DFT results

r2SCAN+rVV10 run on Al3AsSe3 (Cm) finished: magnetization M = 0.00 μB per atom
r2SCAN meta-GGA run on AgBiCuF6 (silver bismuth copper fluoride) (C2/c) finished: magnetization M = 0.00 μB per atom
DFT (PBEsol) run on Fe4Al3Si (P4/mmm), (110) surface, 6.0 Å film finished: magnetization M = 0.63 μB per atom
r2SCAN meta-GGA run on Al6InAg24GdF48 (P-1) (remark: the magnetic order is undecided) finished: magnetization M = 0.09 μB per atom
r2SCAN meta-GGA run on Fe3CoB3 (iron cobalt boride) (Cmcm) (remark: the magnetic order is undecided) finished: magnetization M = 1.03 μB per atom
HSE06 hybrid DFT run on BeSi2CN2 (I-4m2) finished: magnetization M = 0.00 μB per atom
optB86b-vdW run on tantalum triselenide (Pnma) finished: magnetization M = 0.00 μB per atom
r2SCAN meta-GGA run on Ti5Hg4 intermetallic (I4/mmm) (remark: the magnetic order is undecided) finished: magnetization M = 0.00 μB per atom
r2SCAN meta-GGA run on RbPrTe4 (rubidium praseodymium telluride) (P4/nbm) (remark: 4f moments left out) finished: magnetization M = 0.00 μB per atom
HSEsol run on OsCd3Hg8Te8S4 (Cm) finished: magnetization M = 0.00 μB per atom
r2SCAN+rVV10 run on Re3InAs5Te (Fmm2) finished: magnetization M = 0.00 μB per atom
DFT (PBEsol) run on Hf2Ni9Ge (hafnium nickel germanide) (P4/mmm) finished: magnetization M = 0.00 μB per atom
r2SCAN meta-GGA run on La5Si4 (lanthanum silicide) (P41212) finished: magnetization M = 0.22 μB per atom
r2SCAN meta-GGA run on Mo2CuAl5 intermetallic (P4/mmm) finished: magnetization M = 0.00 μB per atom
DFT (PBEsol) run on Co4Ni4N (cobalt nickel nitride) (I4/mmm) finished: magnetization M = 0.82 μB per atom
r2SCAN meta-GGA run on LiBe2AlO4 (lithium beryllium aluminum oxide) (R3m) finished: magnetization M = 0.00 μB per atom
DFT (PBE) run on YCr3Ga2 intermetallic (P6/mmm) finished: magnetization M = 0.58 μB per atom
r2SCAN+rVV10 run on TiO4Se (Pc) finished: magnetization M = 0.00 μB per atom
r2SCAN meta-GGA run on SrMgCo2Si2 (strontium magnesium cobalt silicide) (P-3m1) finished: magnetization M = 0.18 μB per atom
r2SCAN+SOC run on VRuFe2 (P4/mmm) (remark: doubtful) finished: magnetization M = 0.99 μB per atom
r2SCAN meta-GGA run on TiV2Ru intermetallic (F-43m) finished: magnetization M = 0.40 μB per atom
r2SCAN+rVV10 run on TlMnF6 (thallium manganese fluoride) (R-3) finished: magnetization M = 0.50 μB per atom
r2SCAN+U run on MnSnF4 (manganese tin fluoride) (C2/c) finished: magnetization M = 0.00 μB per atom
r2SCAN meta-GGA run on Ti2Ge (P-62m) finished: magnetization M = 0.00 μB per atom